{"compound": "ZrMo2O8", "space_group": "P-31c", "method": "r2SCAN and r2SCAN+rVV10", "remark": "has imaginary modes", "highest polar longitudinal frequency [cm-1]": 1021}
{"compound": "CoFeCrO₄", "space_group": "Imma", "method": "r2SCAN+U and HSE06", "highest polar longitudinal frequency [cm-1]": 721}
{"compound": "orthorhombic LaTiO3", "space_group": "Pnma", "method": "PBEsol+U", "highest polar longitudinal frequency [cm-1]": 656}
{"compound": "BeSnSb₂", "space_group": "I-42d", "method": "r2SCAN and r2SCAN+rVV10", "highest polar longitudinal frequency [cm-1]": 495}
{"compound": "Ba₄As₂O", "space_group": "I4mm", "method": "r2SCAN and r2SCAN+rVV10", "highest polar longitudinal frequency [cm-1]": 302}
{"compound": "BaMnBiF", "space_group": "P4/nmm", "method": "r2SCAN+rVV10 and PBEsol+U", "highest polar longitudinal frequency [cm-1]": 310}
{"compound": "Tl₂CdSnTe₄", "space_group": "I-42m", "method": "r2SCAN and r2SCAN+rVV10", "highest polar longitudinal frequency [cm-1]": 194}
{"compound": "EuAl₂Se₄", "space_group": "Cccm", "method": "r2SCAN+rVV10 and HSE06", "highest polar longitudinal frequency [cm-1]": 413}